[r2SCAN+rVV10] AlB2-type YB₂: conventional cell volume = 36.27 Å³, number of atoms in the cell = 3
[r2SCAN+rVV10] Ti3Rh (Pm-3n): cell volume V = 124.9 Å³, number of formula units Z = 2
[r2SCAN+rVV10] As6 Re4 Se3 (No. 160): conventional cell volume (hexagonal axes) = 748.4 Å³, number of formula units Z = 3
[SCAN] GeSi2N4 (Fd-3m): volume of the conventional unit cell = 489.6 Å³, number of atoms in the cell = 56
[DFT (LDA)] Pt (No. 225): conventional cell volume = 58.84 Å³, number of atoms in the cell = 4
[vdW-DF2] silver hafnium bromide (Ag₂HfBr₆) (No. 162): conventional cell volume (9 atoms) = 292.3 Å³, volume per atom = 32.48 Å³
[optB88-vdW] La2Si (Cmcm): unit cell volume (12 atoms) = 374.9 Å³, volume per atom = 31.24 Å³
[DFT-r2SCAN] As1 Cd2 I1 (No. 33): unit cell volume = 545.0 Å³, number of formula units Z = 4
[DFT-r2SCAN] Cs4 Mg1 O8 Po1 Rb2 V2 (No. 82): cell volume (Z = 2) = 1011 Å³
[MACE-MPA-0 (machine-learned potential)] B3 Ga4 P7 (No. 146): unit cell volume (hexagonal axes) = 687.9 Å³, number of atoms in the cell = 42
[r2SCAN+rVV10] Ta₆Ni₇ intermetallic (No. 166): cell volume (hexagonal axes, 39 atoms) = 525.6 Å³, volume per atom = 13.48 Å³
[DFT-r2SCAN] Li2AuH5 (I4mm): cell volume (Z = 2) = 152.0 Å³
[r2SCAN+rVV10] Hg2 O4 Si1 (No. 70): unit cell volume = 771.7 Å³, number of atoms in the cell = 56, volume per atom = 13.78 Å³
[DFT-PBEsol] Hf2MoIn (P4/mmm): volume of the unit cell (Z = 1) = 77.58 Å³
[DFT-PBE] hcp Cd (No. 194): unit cell volume = 44.79 Å³, number of atoms in the cell = 2
[HSEsol] zinc-blende ZnPo: volume of the conventional unit cell (Z = 4) = 247.5 Å³, volume per atom = 30.94 Å³
[r2SCAN+rVV10] LiLuS2 (R-3m): volume of the unit cell (hexagonal axes, Z = 3) = 229.2 Å³
[DFT-HSE06] V₂Ru₂CoPt₃ intermetallic (No. 69): volume of the unit cell (Z = 4) = 427.2 Å³
[DFT-r2SCAN] Ca₃MgPt₃ intermetallic (No. 63): unit cell volume (Z = 4) = 628.0 Å³, volume per atom = 22.43 Å³
[DFT-PBE] S1 Se1 Te1 Zn3 (No. 8): volume of the conventional unit cell (12 atoms) = 289.8 Å³, volume per atom = 24.15 Å³
[PET-OMat-S (machine-learned potential)] wurtzite ZnS (P63mc): volume of the conventional unit cell = 80.90 Å³, number of formula units Z = 2
[DFT-PBEsol] Rh₃Ga intermetallic (No. 69): unit cell volume (Z = 4) = 216.8 Å³
[PET-OMAD-S (machine-learned potential)] V2MoSi5C8 (R3m): unit cell volume (hexagonal axes, Z = 3) = 521.9 Å³
[DFT-r2SCAN] UCuAsN (P4/nmm): unit-cell volume = 123.0 Å³, number of formula units Z = 2, volume per atom = 15.37 Å³